1. triclinic Li$_{3}$Fe$_{5}$O$_{8}$ (space group P1): r2SCAN+U volume of the conventional unit cell 182.6 Å³, number of atoms in the cell 16, volume per atom 11.41 Å³